First-principles data

PbSe₃ (P2₁/m) / r2SCAN+SOC (remark: The undoped crystal's own electrons and holes change the coefficient by 10 μV/K or more up to 10¹⁸ per cm³ at 300 K, up to 10¹⁹ at 600 K and up to 10²⁰ at 900 K, and the second set's often at heavier doping and lower temperature too. Those values hang on the gap, and on giving electrons and holes the same relaxation time. r2SCAN usually makes a gap too narrow. HSE06 gives these bands a gap of 0.39 eV) / undoped Seebeck coefficient (third, 300 K): -88 μV/K / undoped Seebeck coefficient (third, 600 K): -84 μV/K / undoped Seebeck coefficient (third, 900 K): -89 μV/K
FeAsP (P2₁/c) / r2SCAN+SOC (remark: The undoped crystal's own electrons and holes change the coefficient by 10 μV/K or more up to 10¹⁹ per cm³ at 600 K and up to 10²⁰ at 900 K, and the second set's often at heavier doping and lower temperature too. Those values, of which some even have their sign reversed, hang on the gap, and on giving electrons and holes the same relaxation time. r2SCAN usually makes a gap too narrow) / undoped Seebeck coefficient (best conducting, 300 K): -231 μV/K / undoped Seebeck coefficient (best conducting, 600 K): -226 μV/K / undoped Seebeck coefficient (best conducting, 900 K): -219 μV/K / undoped Seebeck coefficient (second, 300 K): -573 μV/K / undoped Seebeck coefficient (second, 600 K): -386 μV/K / undoped Seebeck coefficient (second, 900 K): -292 μV/K
RbBiS2 (R-3m) / HSE06+SOC / undoped Seebeck coefficient (a, 900 K): -506 μV/K / undoped Seebeck coefficient (c, 900 K): -287 μV/K
ordered CdTe₀.₇₅S₀.₂₅ (Pmm2) / r2SCAN+SOC (remark: The undoped crystal's own electrons and holes change the coefficient by 10 μV/K or more up to 10¹⁸ per cm³ at 900 K, and the second set's often at heavier doping and lower temperature too. Those values hang on the gap, and on giving electrons and holes the same relaxation time. r2SCAN usually makes a gap too narrow. HSE06 gives these bands a gap of 1.15 eV) / undoped Seebeck coefficient (a, 600 K): -204 μV/K / undoped Seebeck coefficient (a, 900 K): -153 μV/K / undoped Seebeck coefficient (b, 600 K): -684 μV/K / undoped Seebeck coefficient (b, 900 K): -462 μV/K / undoped Seebeck coefficient (c, 600 K): -547 μV/K / undoped Seebeck coefficient (c, 900 K): -366 μV/K
MoCoB (Pnma) / r2SCAN+SOC (remark: The undoped crystal's own electrons and holes change the coefficient by 10 μV/K or more up to 10²¹ per cm³ at 300 K, up to 10²¹ at 600 K and up to 10²¹ at 900 K, and the second set's often at heavier doping and lower temperature too. Those values hang on the overlap, and on giving electrons and holes the same relaxation time. r2SCAN can close a real gap. HSE06 gives these bands no gap) / undoped Seebeck coefficient (c, 300 K): 26 μV/K / undoped Seebeck coefficient (c, 600 K): 30 μV/K / undoped Seebeck coefficient (c, 900 K): 26 μV/K
orthorhombic Ca₂Sn / r2SCAN+SOC (remark: The undoped crystal's own electrons and holes change the coefficient by 10 μV/K or more up to 10¹⁹ per cm³ at 600 K and up to 10²⁰ at 900 K, and the second set's often at heavier doping and lower temperature too. Those values, of which some even have their sign reversed, hang on the gap, and on giving electrons and holes the same relaxation time. r2SCAN usually makes a gap too narrow. HSE06 gives these bands a gap of 0.37 eV) / undoped Seebeck coefficient (300 K): -92 μV/K / undoped Seebeck coefficient (600 K): -72 μV/K / undoped Seebeck coefficient (900 K): -72 μV/K
YMgAl (P6̄2m) / r2SCAN+SOC (remark: The undoped crystal's own electrons and holes change the coefficient by 10 μV/K or more up to 10²¹ per cm³ at 300 K, up to 10²¹ at 600 K and up to 10²¹ at 900 K, and the second set's often at heavier doping and lower temperature too. Those values, of which some even have their sign reversed, hang on the overlap, and on giving electrons and holes the same relaxation time. r2SCAN can close a real gap. HSE06 gives these bands no gap) / undoped Seebeck coefficient (a, 300 K): -14 μV/K / undoped Seebeck coefficient (a, 600 K): -24 μV/K / undoped Seebeck coefficient (a, 900 K): -24 μV/K / undoped Seebeck coefficient (c, 300 K): -19 μV/K / undoped Seebeck coefficient (c, 600 K): -28 μV/K / undoped Seebeck coefficient (c, 900 K): -24 μV/K
CuSbF₆ (Fm3̄m) / r2SCAN+SOC (remark: The undoped crystal's own electrons and holes change the coefficient by 10 μV/K or more up to 10²¹ per cm³ at 300 K, up to 10²¹ at 600 K and up to 10²¹ at 900 K, and the second set's often at heavier doping and lower temperature too. Those values, of which some even have their sign reversed, hang on the overlap, and on giving electrons and holes the same relaxation time. r2SCAN can close a real gap. HSE06 gives these bands a gap of 0.42 eV) / undoped Seebeck coefficient (300 K): -15 μV/K / undoped Seebeck coefficient (600 K): -29 μV/K / undoped Seebeck coefficient (900 K): -41 μV/K
SrCa₂PN (P4/mmm) / r2SCAN+SOC (remark: The undoped crystal's own electrons and holes change the coefficient by 10 μV/K or more up to 10¹⁸ per cm³ at 900 K, and the second set's often at heavier doping and lower temperature too. Those values hang on the gap, and on giving electrons and holes the same relaxation time. r2SCAN usually makes a gap too narrow. HSE06 gives these bands a gap of 1.17 eV) / undoped Seebeck coefficient (a, 600 K): 17 μV/K / undoped Seebeck coefficient (a, 900 K): -10 μV/K / undoped Seebeck coefficient (c, 600 K): -178 μV/K / undoped Seebeck coefficient (c, 900 K): -148 μV/K
Sr₂CaBN₃ (P4/mmm) / HSE06+SOC / undoped Seebeck coefficient (c, 900 K): -1038 μV/K
BiIn₃S₄ (Cc) / r2SCAN+SOC (remark: The undoped crystal's own electrons and holes change the coefficient by 10 μV/K or more up to 10¹⁸ per cm³ at 600 K and up to 10¹⁹ at 900 K, and the second set's often at heavier doping and lower temperature too. Those values, of which some even have their sign reversed, hang on the gap, and on giving electrons and holes the same relaxation time. r2SCAN usually makes a gap too narrow. HSE06 gives these bands a gap of 1.05 eV) / undoped Seebeck coefficient (600 K): -552 μV/K / undoped Seebeck coefficient (900 K): -408 μV/K
RuAsTe (P2₁/c) / r2SCAN+SOC (remark: The undoped crystal's own electrons and holes change the coefficient by 10 μV/K or more up to 10¹⁹ per cm³ at 900 K, and the second set's often at heavier doping and lower temperature too. Those values hang on the gap, and on giving electrons and holes the same relaxation time. r2SCAN usually makes a gap too narrow. HSE06 gives these bands a gap of 1.60 eV) / undoped Seebeck coefficient (best conducting, 600 K): -325 μV/K / undoped Seebeck coefficient (best conducting, 900 K): -272 μV/K / undoped Seebeck coefficient (second, 600 K): -296 μV/K / undoped Seebeck coefficient (second, 900 K): -247 μV/K / undoped Seebeck coefficient (third, 600 K): -153 μV/K / undoped Seebeck coefficient (third, 900 K): -207 μV/K
AgPt₂S₄ (P2/m) / HSE06+SOC / undoped Seebeck coefficient (600 K): -407 μV/K / undoped Seebeck coefficient (900 K): -343 μV/K
2H-WTe2 (P63/mmc) / HSE06+SOC / undoped Seebeck coefficient (a, 600 K): 27 μV/K / undoped Seebeck coefficient (a, 900 K): -41 μV/K / undoped Seebeck coefficient (c, 600 K): -801 μV/K / undoped Seebeck coefficient (c, 900 K): -539 μV/K
beta-BaCu₄S₃ / r2SCAN+SOC (remark: The undoped crystal's own electrons and holes change the coefficient by 10 μV/K or more up to 10¹⁸ per cm³ at 300 K, up to 10¹⁹ at 600 K and up to 10²⁰ at 900 K, and the second set's often at heavier doping and lower temperature too. Those values, of which some even have their sign reversed, hang on the gap, and on giving electrons and holes the same relaxation time. r2SCAN usually makes a gap too narrow. HSE06 gives these bands a gap of 0.88 eV) / undoped Seebeck coefficient (c, 600 K): -234 μV/K / undoped Seebeck coefficient (c, 900 K): -202 μV/K
Sr₃As₂ (Pnma) / r2SCAN+SOC (remark: The undoped crystal's own electrons and holes change the coefficient by 10 μV/K or more up to 10¹⁸ per cm³ at 900 K, and the second set's often at heavier doping and lower temperature too. Those values hang on the gap, and on giving electrons and holes the same relaxation time. r2SCAN usually makes a gap too narrow) / undoped Seebeck coefficient (a, 600 K): -418 μV/K / undoped Seebeck coefficient (a, 900 K): -333 μV/K / undoped Seebeck coefficient (b, 600 K): -349 μV/K / undoped Seebeck coefficient (b, 900 K): -144 μV/K
In₃SbS₆ (P2₁/m) / r2SCAN+SOC / undoped Seebeck coefficient (best conducting, 900 K): -672 μV/K / undoped Seebeck coefficient (third, 900 K): -669 μV/K
ordered GeSe₁.₅S₀.₅ (Cm) / r2SCAN+SOC / undoped Seebeck coefficient (900 K): -488 μV/K
cubic perovskite CsYbF₃ / r2SCAN+SOC (remark: The undoped crystal's own electrons and holes change the coefficient by 10 μV/K or more up to 10²¹ per cm³ at 300 K, up to 10²¹ at 600 K and up to 10²¹ at 900 K, and the second set's often at heavier doping and lower temperature too. Those values, of which some even have their sign reversed, hang on the gap, and on giving electrons and holes the same relaxation time. r2SCAN can close a real gap. HSE06 gives these bands a gap of 1.18 eV; The holes are so heavy that they may hop rather than move in bands, which the calculation assumes) / undoped Seebeck coefficient (300 K): -40 μV/K / undoped Seebeck coefficient (600 K): -35 μV/K / undoped Seebeck coefficient (900 K): -41 μV/K
Bi₅CuS₈ (C2) / HSE06+SOC / undoped Seebeck coefficient (third, 300 K): -66 μV/K / undoped Seebeck coefficient (third, 600 K): 84 μV/K / undoped Seebeck coefficient (third, 900 K): 155 μV/K
Nb₂Ru₃Sn₂ (R3m) / r2SCAN+SOC (remark: The undoped crystal's own electrons and holes change the coefficient by 10 μV/K or more up to 10¹⁸ per cm³ at 300 K, up to 10¹⁹ at 600 K and up to 10²⁰ at 900 K, and the second set's often at heavier doping and lower temperature too. Those values, of which some even have their sign reversed, hang on the gap, and on giving electrons and holes the same relaxation time. HSE06 gives these bands a gap of 0.69 eV) / undoped Seebeck coefficient (300 K): -236 μV/K / undoped Seebeck coefficient (600 K): -119 μV/K / undoped Seebeck coefficient (900 K): -70 μV/K
Te (R3̄) / HSE06+SOC / undoped Seebeck coefficient (600 K): 28 μV/K / undoped Seebeck coefficient (900 K): 42 μV/K
ScPtP (Pnma) / HSE06+SOC / undoped Seebeck coefficient (300 K): -7 μV/K / undoped Seebeck coefficient (600 K): -16 μV/K / undoped Seebeck coefficient (900 K): -22 μV/K
Ge (P43212) / r2SCAN+SOC (remark: The undoped crystal's own electrons and holes change the coefficient by 10 μV/K or more up to 10¹⁸ per cm³ at 600 K and up to 10¹⁹ at 900 K, and the second set's often at heavier doping and lower temperature too. Those values hang on the gap, and on giving electrons and holes the same relaxation time. r2SCAN usually makes a gap too narrow. HSE06 gives these bands a gap of 0.93 eV) / undoped Seebeck coefficient (a, 600 K): -226 μV/K / undoped Seebeck coefficient (a, 900 K): -186 μV/K / undoped Seebeck coefficient (c, 600 K): -357 μV/K / undoped Seebeck coefficient (c, 900 K): -216 μV/K